| Formula | Space group | Functional | Remark | Result |
|---|---|---|---|---|
| KCr₄S₈ | P-6m2 | PBEsol | - | volume of the conventional unit cell (Z = 1) 264.7 Å³; volume per atom 20.36 Å³ |
| Rb₂Cr₃Te₄ | Ibam | r²SCAN+rVV10 | - | volume of the conventional unit cell 1172 Å³; number of formula units Z 4 |
| CaMgGe | P4/nmm | SevenNet-0 (machine-learned potential) | - | volume of the conventional unit cell (6 atoms) 143.4 Å³; volume per atom 23.91 Å³ |
| Mg2Si | Fm-3m | PET-MAD-S 1.6 (machine-learned potential) | - | volume of the conventional unit cell 253.7 Å³; number of formula units Z 4; volume per atom 21.14 Å³ |
| La₂AuAl₂ | C2/m | r2SCAN | - | volume of the conventional unit cell (Z = 4) 513.6 Å³ |
| InGa4As3Sb2 | Imm2 | PET-OMat-S (machine-learned potential) | - | volume of the conventional unit cell 548.2 Å³; number of atoms in the cell 20 |
| BaPb₃O₄ | P-62c | r2SCAN | - | volume of the conventional unit cell 335.8 Å³; number of atoms in the cell 16; volume per atom 20.99 Å³ |
| TmOF | R-3m | r2SCAN | - | volume of the conventional unit cell (hexagonal axes, Z = 6) 222.5 Å³ |
| In3AlP3As | Amm2 | HSE06 | - | volume of the conventional unit cell 399.0 Å³; number of atoms in the cell 16; volume per atom 24.94 Å³ |
| zinc-blende cadmium sulfide | F-43m | PBE | - | volume of the conventional unit cell 208.8 Å³; number of atoms in the cell 8 |
| Ga3Al2BP6 | Cm | PBE | - | volume of the conventional unit cell (Z = 2) 458.1 Å³; volume per atom 19.09 Å³ |
| HfZrTi₄ | Immm | r2SCAN | - | volume of the conventional unit cell 229.3 Å³; number of formula units Z 2 |
| Ag | C2/m | PBEsol | - | volume of the conventional unit cell 1800 Å³; number of atoms in the cell 98; volume per atom 18.37 Å³ |
| WTiZrSnS8 | P-1 | HSE06 | - | volume of the conventional unit cell (12 atoms) 266.2 Å³; volume per atom 22.18 Å³ |
| ScHf3O2S2 | P3m1 | BEEF-vdW | - | volume of the conventional unit cell 115.0 Å³; number of formula units Z 1 |
| CaZn3O4 | Amm2 | PBE | - | volume of the conventional unit cell (16 atoms) 227.8 Å³ |
| EuNiIn₅ | P4/mmm | r2SCAN | - | volume of the conventional unit cell (Z = 1) 160.7 Å³ |
| FeMn3Te4 | C2/m | PBE | - | volume of the conventional unit cell (16 atoms) 359.2 Å³ |
| BaSrS₂ | P4/mmm | r²SCANh | - | volume of the conventional unit cell 121.9 Å³; number of atoms in the cell 4 |
| Sn₃GeO₄ | Cm | r²SCAN+rVV10 | - | volume of the conventional unit cell (16 atoms) 269.3 Å³ |
| CrPd₁₂ | Im-3 | PBEsol | not the ground state | volume of the conventional unit cell (26 atoms) 384.3 Å³ |
| Gd₃TiCo | C2/m | PBE+U | - | volume of the conventional unit cell (20 atoms) 506.8 Å³ |
| BaCa₃Zr₄O₁₂ | P4/mmm | r2SCAN | - | volume of the conventional unit cell 282.8 Å³; number of formula units Z 1; volume per atom 14.14 Å³ |
| Ca₂PF | Pmmn | r2SCAN | - | volume of the conventional unit cell (Z = 2) 170.5 Å³ |